Al2In3GaN6 (Cm) | PET-MAD-S 1.6 (machine-learned potential) | unit-cell volume (Z = 2): 310.0 Å³ | volume per atom: 12.92 Å³
KCdCl3 (Pm-3m) | PW91 | conventional cell volume: 145.1 Å³ | number of formula units Z: 1
ThBC (Cmcm) | r2SCAN | volume of the conventional unit cell (Z = 4): 176.2 Å³
Hf3ZrO8 (Amm2) | PBE | cell volume: 271.3 Å³ | number of formula units Z: 2 | volume per atom: 11.30 Å³
Al4GaN4As (I-4m2) | PET-MAD-S 1.6 (machine-learned potential) | cell volume: 249.8 Å³ | number of formula units Z: 2
Cd2ZnS2Te (Imm2) | r2SCAN+D4 | cell volume (12 atoms): 312.1 Å³
Ba3CrTi2O9 (C2/m) | r2SCAN+U | unit cell volume (Z = 2): 376.5 Å³
CsRu2O6 (Fd-3m) | PBEsol | volume of the conventional unit cell (Z = 8): 1020 Å³
MnCo (Amm2) | LDA | volume of the unit cell: 38.93 Å³ | number of formula units Z: 2
Sc2As (P4/nmm) | optB86b-vdW | volume of the unit cell (Z = 2): 117.5 Å³ | volume per atom: 19.58 Å³
Ca2ZnAl3 (R-3m) | r2SCAN+SOC | unit cell volume (hexagonal axes, 18 atoms): 373.3 Å³ | volume per atom: 20.74 Å³
LaSe2 (Immm) | PET-MAD-S 1.6 (machine-learned potential) | volume of the conventional unit cell: 356.5 Å³ | number of atoms in the cell: 12
Ag18MnN6Se5O18 (P1) | HSEsol | volume of the unit cell (48 atoms): 695.0 Å³
NbZr2C2 (Immm) | PBEsol | unit-cell volume: 143.5 Å³ | number of formula units Z: 2
Cs2ZrF6 (P-3m1) | r2SCAN | unit cell volume (9 atoms): 175.6 Å³ | volume per atom: 19.52 Å³
LiCu2TaSe4 (P-42m) | PBEsol | unit cell volume: 193.9 Å³ | number of atoms in the cell: 8 | volume per atom: 24.24 Å³
TiNi2Al (P4/mmm) | HSEsol | unit cell volume (Z = 1): 49.75 Å³ | volume per atom: 12.44 Å³
Sc3Al (Pm-3m) | r2SCAN | conventional cell volume (4 atoms): 87.56 Å³
wurtzite InSb | PBEsol | unit cell volume (Z = 2): 138.7 Å³
Bi2Se3 (P63cm) | r2SCAN+rVV10 | unit cell volume: 309.5 Å³ | number of formula units Z: 2
EuCu2Ge2 (I4/mmm) | r2SCAN | unit cell volume (10 atoms): 176.6 Å³ | volume per atom: 17.66 Å³
AuCNS (Pnnm) | r2SCAN | unit cell volume (Z = 4): 310.0 Å³ | volume per atom: 19.38 Å³
4H-Cu | LDA | conventional cell volume: 44.42 Å³ | number of atoms in the cell: 4
Ta2WRu (Fm-3m) | r2SCAN | volume of the unit cell (Z = 4): 259.5 Å³